DFT results

## CaBeSi (F-43m)
HSE12s results
volume of the conventional unit cell (Z = 4): 246.1 Å³
volume per atom: 20.51 Å³

## Co2FeSi (Fm-3m)
LAK results
volume of the conventional unit cell: 182.4 Å³
number of atoms in the cell: 16

## Ni6SnTe2 (I4mm)
DFT-r2SCAN results
volume of the conventional unit cell (18 atoms): 272.2 Å³

## RbMgCrBr6 (P312)
DFT-HSE06 results
volume of the conventional unit cell: 307.0 Å³
number of atoms in the cell: 9

## Rb2NiCl6 (Fm-3m)
r2SCAN+rVV10 results
volume of the conventional unit cell (Z = 4): 902.5 Å³

## Mg3Pt2ZnSi2 (P3m1)
PET-OMat-S (machine-learned potential) results
volume of the conventional unit cell: 133.7 Å³
number of formula units Z: 1
volume per atom: 16.71 Å³

## ordered Sb2Se0.5Te2.5 (Imm2)
DFT-PBEsol results
volume of the conventional unit cell (20 atoms): 593.5 Å³

## HfNbCN (P3m1)
SevenNet-l3i5 (machine-learned potential) results
volume of the conventional unit cell (4 atoms): 46.96 Å³

## ordered Ga2Si0.5Ge0.5Se (I-4)
PET-MAD-S 1.6+D3(BJ) (machine-learned potential) results
volume of the conventional unit cell: 369.3 Å³
number of atoms in the cell: 16

## ZrTaSi (P4/nmm)
DFT-PBE results
volume of the conventional unit cell: 109.7 Å³
number of atoms in the cell: 6

## YAu3Ga2 (C2/m)
DFT-r2SCAN results
volume of the conventional unit cell (36 atoms): 695.5 Å³
volume per atom: 19.32 Å³

## ordered GaTe0.5Se0.25S0.25 (P3m1)
MACE-MPA-0+D3(BJ) (machine-learned potential) results
volume of the conventional unit cell: 209.6 Å³
number of atoms in the cell: 8

## Sr3Au2Sn (P4/mmm)
DFT-PBEsol results
volume of the conventional unit cell (Z = 1): 168.6 Å³
volume per atom: 28.10 Å³

## MgZnO2 (I4_1/amd)
DFT-PBE results
volume of the conventional unit cell: 158.4 Å³
number of formula units Z: 4

## Cu2ZnSnS2Se2 (Fmm2)
MACE-MPA-0 (machine-learned potential) results
volume of the conventional unit cell: 707.0 Å³
number of atoms in the cell: 32

## Zr2N2S (P-3m1)
DFT (LDA) results
volume of the conventional unit cell: 69.75 Å³
number of atoms in the cell: 5

## GeAsSe (C2/m)
r2SCAN+rVV10 results
volume of the conventional unit cell (Z = 4): 298.7 Å³

## ruthenium tetroxide (C2/c)
DFT (LDA) results
volume of the conventional unit cell (Z = 4): 259.4 Å³

## LiHgMoO4 (P-1)
DFT-r2SCAN results
volume of the conventional unit cell (14 atoms): 213.8 Å³

## SrCa5Cd3 (P6_3/mcm)
DFT-r2SCAN results
volume of the conventional unit cell: 596.0 Å³
number of atoms in the cell: 18

## rock-salt sodium chloride (Fm-3m)
PBEsol, at 300 K with vibrations, on the crystal relaxed again in that results
volume of the conventional unit cell (8 atoms): 183.0 Å³

## SiNF (Pca21)
DFT-r2SCAN results
volume of the conventional unit cell (Z = 4): 143.8 Å³

## La3RuSn (P21/m)
MACE-MPA-0 (machine-learned potential) results
volume of the conventional unit cell (10 atoms): 295.4 Å³

## Y2AgSn (Fm-3m)
DFT-r2SCAN results
volume of the conventional unit cell (16 atoms): 402.2 Å³
volume per atom: 25.14 Å³